DFT results

BaMgSi [P4/nmm], holes by r2SCAN + spin-orbit coupling (remark: The undoped crystal's own electrons and holes change the coefficient by 10 μV/K or more up to 10²⁰ per cm³ at 300 K, up to 10²⁰ at 600 K and up to 10²¹ at 900 K, and the second set's often at heavier doping and lower temperature too. Those values hang on the overlap, and on giving electrons and holes the same relaxation time. r2SCAN can close a real gap. HSE06 gives these bands no gap) => maximum PF/τ at 300 K 2.2 ×10¹⁰ W/(m K² s), maximum PF/τ at 600 K 6.1 ×10¹⁰ W/(m K² s), maximum PF/τ at 900 K 11 ×10¹⁰ W/(m K² s)
ZnInGaTeSe3 [P1], holes by HSE06 + spin-orbit coupling => maximum PF/τ at 300 K 7.3 ×10¹⁰ W/(m K² s), maximum PF/τ at 600 K 22 ×10¹⁰ W/(m K² s), maximum PF/τ at 900 K 36 ×10¹⁰ W/(m K² s)
CuPtGaO4 [Imma], electrons by r2SCAN + spin-orbit coupling (remark: The undoped crystal's own electrons and holes change the coefficient by 10 μV/K or more up to 10¹⁹ per cm³ at 600 K and up to 10²⁰ at 900 K, and the second set's often at heavier doping and lower temperature too. Those values hang on the gap, and on giving electrons and holes the same relaxation time. r2SCAN usually makes a gap too narrow. HSE06 gives these bands a gap of 1.43 eV) => maximum PF/τ at 300 K with a Seebeck coefficient of at least 100 μV/K in magnitude 3.5 ×10¹⁰ W/(m K² s)
Li2B2Se5 [C2/c], holes by r2SCAN + spin-orbit coupling => maximum PF/τ at 300 K 11 ×10¹⁰ W/(m K² s), maximum PF/τ at 600 K 20 ×10¹⁰ W/(m K² s), maximum PF/τ at 900 K 25 ×10¹⁰ W/(m K² s)
GeAsS [Pnna], electrons by HSE06 + spin-orbit coupling => maximum PF/τ at 300 K 15 ×10¹⁰ W/(m K² s), maximum PF/τ at 600 K 36 ×10¹⁰ W/(m K² s), maximum PF/τ at 900 K 47 ×10¹⁰ W/(m K² s)
Ba3P4 [Fdd2], holes by HSE06 + spin-orbit coupling => maximum PF/τ at 300 K 9.1 ×10¹⁰ W/(m K² s), maximum PF/τ at 600 K 20 ×10¹⁰ W/(m K² s), maximum PF/τ at 900 K 26 ×10¹⁰ W/(m K² s)
ZnIn2Se3S [P1], holes by r2SCAN + spin-orbit coupling => maximum PF/τ at 300 K 9.5 ×10¹⁰ W/(m K² s), maximum PF/τ at 600 K 31 ×10¹⁰ W/(m K² s), maximum PF/τ at 900 K 53 ×10¹⁰ W/(m K² s)
Ag2SnF6 [P4_2/mnm], electrons by r2SCAN + spin-orbit coupling => maximum PF/τ at 300 K 3.0 ×10¹⁰ W/(m K² s), maximum PF/τ at 600 K 8.5 ×10¹⁰ W/(m K² s), maximum PF/τ at 900 K 16 ×10¹⁰ W/(m K² s)
ordered AgAlSe1.5S0.5 [C2], holes by HSE06 + spin-orbit coupling => maximum PF/τ at 300 K 21 ×10¹⁰ W/(m K² s), maximum PF/τ at 600 K 35 ×10¹⁰ W/(m K² s), maximum PF/τ at 900 K 40 ×10¹⁰ W/(m K² s)
PdS2 [C2/m], electrons by HSE06 + spin-orbit coupling => maximum PF/τ at 300 K 17 ×10¹⁰ W/(m K² s), maximum PF/τ at 600 K 50 ×10¹⁰ W/(m K² s), maximum PF/τ at 900 K 85 ×10¹⁰ W/(m K² s)
β-SnS, holes by HSE06 + spin-orbit coupling => maximum PF/τ at 300 K 7.1 ×10¹⁰ W/(m K² s), maximum PF/τ at 600 K 22 ×10¹⁰ W/(m K² s), maximum PF/τ at 900 K 41 ×10¹⁰ W/(m K² s)
Al2(CN2)3 [R-3c], electrons by r2SCAN + spin-orbit coupling => maximum PF/τ at 300 K 4.3 ×10¹⁰ W/(m K² s), maximum PF/τ at 600 K 12 ×10¹⁰ W/(m K² s), maximum PF/τ at 900 K 24 ×10¹⁰ W/(m K² s)
Bi3O3(AsO4) [R3m], electrons by r2SCAN + spin-orbit coupling => maximum PF/τ at 300 K 17 ×10¹⁰ W/(m K² s), maximum PF/τ at 600 K 30 ×10¹⁰ W/(m K² s), maximum PF/τ at 900 K 37 ×10¹⁰ W/(m K² s)
SrMgP2O7 [P2_1/c], electrons by r2SCAN + spin-orbit coupling => maximum PF/τ at 300 K 2.9 ×10¹⁰ W/(m K² s), maximum PF/τ at 600 K 8.1 ×10¹⁰ W/(m K² s), maximum PF/τ at 900 K 14 ×10¹⁰ W/(m K² s)
ordered CuIn0.5Al0.5Te2 [I-42m], holes by HSE06 + spin-orbit coupling => maximum PF/τ at 900 K with a Seebeck coefficient of at least 100 μV/K in magnitude 34 ×10¹⁰ W/(m K² s)
LaAg3Se3 [R-3], holes by r2SCAN + spin-orbit coupling => maximum PF/τ at 300 K with a Seebeck coefficient of at least 100 μV/K in magnitude 7.2 ×10¹⁰ W/(m K² s)
ordered SbTe0.5S2.5 [Cmcm], electrons by r2SCAN + spin-orbit coupling (remark: The undoped crystal's own electrons and holes change the coefficient by 10 μV/K or more up to 10¹⁸ per cm³ at 600 K and up to 10¹⁹ at 900 K, and the second set's often at heavier doping and lower temperature too. Those values hang on the gap, and on giving electrons and holes the same relaxation time. r2SCAN usually makes a gap too narrow) => maximum PF/τ at 300 K 16 ×10¹⁰ W/(m K² s), maximum PF/τ at 600 K 40 ×10¹⁰ W/(m K² s), maximum PF/τ at 900 K 61 ×10¹⁰ W/(m K² s)
Ag2ZnSnS4 [I-4], electrons by r2SCAN + spin-orbit coupling => maximum PF/τ at 300 K 1.5 ×10¹⁰ W/(m K² s), maximum PF/τ at 600 K 4.2 ×10¹⁰ W/(m K² s), maximum PF/τ at 900 K 7.5 ×10¹⁰ W/(m K² s)
BaC2S2O6F6 [C2/c], electrons by r2SCAN + spin-orbit coupling => maximum PF/τ at 300 K 10 ×10¹⁰ W/(m K² s), maximum PF/τ at 600 K 17 ×10¹⁰ W/(m K² s), maximum PF/τ at 900 K 21 ×10¹⁰ W/(m K² s)
RuBi4I2 [I4/m], holes by HSE06 + spin-orbit coupling => maximum PF/τ at 300 K 13 ×10¹⁰ W/(m K² s), maximum PF/τ at 600 K 13 ×10¹⁰ W/(m K² s), maximum PF/τ at 900 K 13 ×10¹⁰ W/(m K² s)
SrTaAsO6 [P312], electrons by HSE06 + spin-orbit coupling => maximum PF/τ at 300 K 3.9 ×10¹⁰ W/(m K² s), maximum PF/τ at 600 K 11 ×10¹⁰ W/(m K² s), maximum PF/τ at 900 K 19 ×10¹⁰ W/(m K² s)
ordered Mg0.25Hg0.75Se [P-43m], holes by HSE06 + spin-orbit coupling => maximum PF/τ at 600 K with a Seebeck coefficient of at least 100 μV/K in magnitude 26 ×10¹⁰ W/(m K² s)
Cu2In2TeS3 [C2], electrons by HSE06 + spin-orbit coupling => maximum PF/τ at 300 K 1.4 ×10¹⁰ W/(m K² s), maximum PF/τ at 600 K 3.8 ×10¹⁰ W/(m K² s), maximum PF/τ at 900 K 6.8 ×10¹⁰ W/(m K² s)
MgBeSi2As4 [I-4], electrons by r2SCAN + spin-orbit coupling => maximum PF/τ at 300 K with a Seebeck coefficient of at least 100 μV/K in magnitude 10 ×10¹⁰ W/(m K² s), maximum PF/τ at 600 K with a Seebeck coefficient of at least 100 μV/K in magnitude 40 ×10¹⁰ W/(m K² s)